NH4BeCl3 (No. 1) / r2SCAN+rVV10 / energy above the ground-state hull: 13 meV atom⁻¹ / cohesive energy of the solid: 3.48 eV atom⁻¹ / ρ: 1.81 g cm⁻³
C12H18CuN4O4 (No. 4) / r2SCAN+rVV10 / nitrogen 2p occupation number per atom: 3.7 / occupied N 2p band centre relative to the VBM: -5.37 eV / hydrogen 1s occupation number per atom: 0.6 / occupied H 1s band centre relative to the VBM: -6.51 eV / copper 3d occupation number per atom: 9.3 / occupied Cu 3d band centre relative to the VBM: -2.23 eV
Ca2La2Rh3 (No. 166) / r2SCAN (remark: metallic, and in good metals electrons carry most of the heat) / bulk modulus divided by modulus of rigidity: 3.67 / longitudinal speed of sound: 3.55 km s⁻¹ / transverse elastic wave velocity vt: 1.59 km s⁻¹ / average elastic wave velocity vm: 1.79 km s⁻¹ / characteristic Debye temperature Θ: 184 K / theoretical minimum κL: 0.45 W/(m·K)
Mg3Ag2Zn (No. 123) / r2SCAN / interband contribution to ε2 at 0.5 eV: 49 / interband contribution to ε2 at 0.75 eV: 26 / interband contribution to ε2 at 1 eV: 33 / interband contribution to ε2 at 1.25 eV: 31 / interband contribution to ε2 at 1.5 eV: 30 / interband contribution to ε2 at 2 eV: 17
boron phosphate (100)/SiGe(110) junction / r2SCAN+rVV10 / ideal work of separation (W_sep): 0.561 J m-2 / smallest cross-interface atomic separation: 1.73 Å / interface dipole: 0.624 eV
NiV2(NH3)2O6 (Pnma) / r2SCAN+U / energy above the ground-state hull: 22 meV atom⁻¹ / ρ: 2.59 g cm⁻³
BaLaAuS3 (No. 63) / r2SCAN+rVV10 / energy above the ground-state hull: 27 meV atom⁻¹ / cohesive energy of the solid: 5.14 eV atom⁻¹ / ρ: 6.16 g cm⁻³ / formation energy with SOC: -1.890 eV atom⁻¹
TbP5O14 (No. 14) / r2SCAN / terbium 5d occupation number per atom: 1.1 / occupied Tb 5d band centre relative to the VBM: -3.76 eV / phosphorus 3p occupation number per atom: 1.1 / occupied P 3p band centre relative to the VBM: -5.96 eV / oxygen 2p occupation number per atom: 4.9 / occupied O 2p band centre relative to the VBM: -3.07 eV